1. Cu5Sn2Te7 (space group C2, no. 5): r2SCAN+rVV10 magnetic moment per atom 0.00 μ_B/atom
2. KAuSe (space group Cmcm, no. 63): DFT (r2SCAN) magnetic moment per atom 0.00 μ_B/atom
3. ZnIr2Se4 (space group P-3m1, no. 164): DFT (r2SCAN) magnetic moment per atom 0.00 μ_B/atom
4. Cs2NaGaH6 (space group Fm-3m, no. 225): DFT (r2SCAN) magnetic moment per atom 0.00 μ_B/atom
5. Zn2NBr (space group Ima2, no. 46): hybrid DFT (HSE06) magnetic moment per atom 0.00 μ_B/atom
6. Sn3O4 (space group P21/c): r2SCAN+rVV10 magnetic moment per atom 0.00 μ_B/atom
7. Li2AuGa3 (space group P3m1, no. 156): DFT (r2SCAN) magnetic moment per atom 0.00 μ_B/atom
8. Ca3CuZr2N4 (space group R3m): r2SCAN+rVV10 magnetic moment per atom 0.00 μ_B/atom
9. LiPaO3 (space group R3c, no. 161): r2SCAN+rVV10 magnetic moment per atom 0.00 μ_B/atom
10. SrSiTeO6 (space group P-31c, no. 163): DFT (r2SCAN) magnetic moment per atom 0.00 μ_B/atom
11. AgOs3O9 (space group P6/mmm, no. 191): DFT-PBEsol magnetic moment per atom 0.00 μ_B/atom
12. ordered Hf0.5Zr0.5Co2 (space group F-43m, no. 216): DFT-PBE magnetic moment per atom 0.31 μ_B/atom
13. Ti3Ni (space group Pm-3n, no. 223): DFT-PBE magnetic moment per atom 0.00 μ_B/atom
14. LaTeCl (space group Pmmn, no. 59): r2SCAN+rVV10 magnetic moment per atom 0.00 μ_B/atom
15. barium hexafluorozirconate (space group Fm-3m, no. 225): hybrid DFT (HSE06) magnetic moment per atom 0.00 μ_B/atom
16. zinc phosphate (space group P-1, no. 2): DFT-PBEsol magnetic moment per atom 0.00 μ_B/atom
17. ZrAsTe (space group Immm): r2SCAN+rVV10 magnetic moment per atom 0.00 μ_B/atom
18. ThFe3Ni2 (space group P6/mmm): DFT (r2SCAN) magnetic moment per atom 1.35 μ_B/atom
19. RaTeI (space group P21/c, no. 14): r2SCAN+rVV10 magnetic moment per atom 0.00 μ_B/atom
20. Ca2AgO3 (space group Immm, no. 71): DFT (r2SCAN) magnetic moment per atom 0.00 μ_B/atom
21. Gd3Sn2Si (space group Cmcm): DFT (r2SCAN) magnetic moment per atom 0.00 μ_B/atom
22. ScIr3C (space group Pm-3m): DFT (r2SCAN) magnetic moment per atom 0.00 μ_B/atom
23. CsMgScSe3 (space group Cmcm, no. 63): r2SCAN+rVV10 magnetic moment per atom 0.00 μ_B/atom
24. ZnBe2Cl6 (space group Ccce, no. 68): r2SCAN+rVV10 magnetic moment per atom 0.00 μ_B/atom
25. CsPSe3 (space group Pbcm, no. 57): r2SCAN+rVV10 magnetic moment per atom 0.00 μ_B/atom
26. rubidium orthoborate (space group P-1, no. 2): DFT-PBE magnetic moment per atom 0.00 μ_B/atom
27. Na5P3S10 (space group C2, no. 5): r2SCAN+rVV10 magnetic moment per atom 0.00 μ_B/atom
28. InTaO3 (space group R3): DFT (r2SCAN) magnetic moment per atom 0.00 μ_B/atom
29. ordered Mg1.5Hg0.5Pt (space group P4/mmm, no. 123): DFT (r2SCAN) magnetic moment per atom 0.00 μ_B/atom
30. AgWF7 (space group R3, no. 146): r2SCAN+rVV10 magnetic moment per atom 0.00 μ_B/atom
31. ordered Na0.2Li0.8Cl (space group C2/m, no. 12): DFT (r2SCAN) magnetic moment per atom 0.00 μ_B/atom
32. RuCoSi (space group F-43m, no. 216): DFT-PBEsol magnetic moment per atom 0.47 μ_B/atom